DFT (r2SCAN) gives Cs2F6MgRb (space group Fm-3m, cubic) a max. atomic-sphere spin moment m_s of 0.16 μB and an energy of the most stable non-altermagnetic spin configuration with respect to the most stable altermagnetic one of -5.1 meV per magnetic atom.
r2SCAN, for the best-conducting or the mean polarisation gives Ni4P2Ta (space group P42/mnm, tetragonal) (remark: above a zero of ε1 at 0.52 eV that is too damped to count) a lowest plasmon energy ħω_p (highest-conductivity or averaged polarization) of 22.90 eV.
r2SCAN+rVV10 gives BiAs (space group R3m) a plasma frequency ω_p of 0.55 eV, a square root of the mean-square Fermi velocity of 3.95 ×10⁵ m/s, a ρλ of 721 ×10⁻¹⁶ Ω m², an ω_p,min of 0.46 eV, a maximum Drude plasma frequency of 0.69 eV and an electrical resistivity times electron mean free path (ρ·λ) for transport along the best axis of 477 ×10⁻¹⁶ Ω m².
DFT (PBEsol) gives gamma-N3Nb4 (space group I4/mmm, tetragonal) a rigidity modulus of 155 GPa and a Young's modulus of elasticity of 398 GPa.